First-principles data

Calculations on the Sc-Hf-Cu compound Sc2HfCu2 (space group P-3m1) with PBEsol yield an electronic density of states near the Fermi level (within about 0.2 eV) of 1.177 states/eV per atom, a polycrystalline shear modulus in the Voigt-Reuss-Hill approximation of 28.74 GPa, an aggregate Young's modulus Y (VRH) of 77.90 GPa, an elastic modulus C11 of 130.6 GPa, an elastic modulus C12 of 92.89 GPa and an elastic modulus C13 of 58.40 GPa. With OFR2, we obtain for Nb2CSb MAX phase an electronic density of states near the Fermi level (within about 0.2 eV) of 0.536 states/eV per atom. Calculations on Ba2PdNiSb2 (barium palladium nickel antimonide) (space group P-6m2) with HISS (remark: doubtful: the run may have ended in a false, metastable or unconverged electronic or spin state) yield an electronic density of states near the Fermi level (within about 0.2 eV) of 0.377 states/eV per atom, a spin polarisation in the vicinity of the Fermi level of -17.07 % and a highest spin magnetic moment among all atomic sites of 0.310 μ_B. Calculations on ZnLa2C2 (zinc lanthanum carbide) (space group I4/mmm) with HSE06 yield an electronic density of states near the Fermi level (within about 0.2 eV) of 0.200 states/eV per atom. Calculations on Ti2CuAs4 (titanium copper arsenide) (space group P-4m2) with HSE06 yield an electronic density of states near the Fermi level (within about 0.2 eV) of 0.224 states/eV per atom. Calculations on the Al-Ru compound Al2Ru (space group Pmmm) with r2SCAN yield an electronic density of states near the Fermi level (within about 0.2 eV) of 0.176 states/eV per atom, an intraband plasma frequency ωp (isotropic average) of 3.804 eV and an orientation-averaged ρλ product of 23.29 10⁻¹⁶ Ω m². Calculations on Cs2Cd2SbBi (space group P4mm) with PBEsol yield an electronic density of states near the Fermi level (within about 0.2 eV) of 0.109 states/eV per atom. With LDA, we obtain for In5PSb4 (space group R3m) ((0001)-plane biaxial strain: +3%) an electronic density of states near the Fermi level (within about 0.2 eV) of 0.077 states/eV per atom. With r2SCAN, we obtain for LiBa2PtO6 (lithium barium platinum oxide) (space group P4/mmm) an electronic density of states near the Fermi level (within about 0.2 eV) of 0.983 states/eV per atom. Calculations on Zr2CoSi2 (zirconium cobalt silicide) (space group C2/m) (uniaxial strain ε = +0.8% along [010]) with optB86b-vdW yield an electronic density of states near the Fermi level (within about 0.2 eV) of 0.719 states/eV per atom. Calculations on TiNb2 (space group Cmcm) (-1% biaxial strain in the (100) plane) with PBEsol yield an electronic density of states near the Fermi level (within about 0.2 eV) of 1.488 states/eV per atom, an E_strain of 2.156 meV/atom and an average in-plane normal stress (+ tensile, − compressive) of -2.130 GPa. Calculations on the Ni-Sn compound NiSn (space group P6_3/mmc) (uniaxial strain ε = -0.75% along [0001]) with HSE06 yield an electronic density of states near the Fermi level (within about 0.2 eV) of 0.384 states/eV per atom, a mean Fermi speed of 9.687 10⁵ m/s, an E_strain of 0.549 meV/atom and a uniaxial tensile stress (negative in compression) of -1.106 GPa. Calculations on V2O (vanadium oxide) (space group P-3m1) (constrained to the Ti2O lattice) with r²SCAN+rVV10 yield an electronic density of states near the Fermi level (within about 0.2 eV) of 1.376 states/eV per atom and a mean Fermi speed of 2.538 10⁵ m/s. Calculations on Ti5C2N3 (space group P-6m2) with LAK yield an electronic density of states near the Fermi level (within about 0.2 eV) of 0.742 states/eV per atom. With PBEsol, we obtain for the Fe-Ga compound Fe5Ga (space group C2/m) (uniaxial strain ε = +1.6% along [010]) an electronic density of states near the Fermi level (within about 0.2 eV) of 0.643 states/eV per atom, a spin polarisation in the vicinity of the Fermi level of 7.36 %, a highest spin magnetic moment among all atomic sites of 2.294 μ_B, an E_strain of 1.979 meV/atom and a uniaxial tensile stress (negative in compression) of 3.673 GPa. With PBEsol, we obtain for the (10-10) surface of AuCu2Sn3 (space group P-3m1) (10.9 Å film) an electronic density of states near the Fermi level (within about 0.2 eV) of 0.446 states/eV per atom.